We ran r2SCAN+SOC on CdY3N [Pmmm] and found that its unit cell volume (Z = 1) is 113.6 Å³.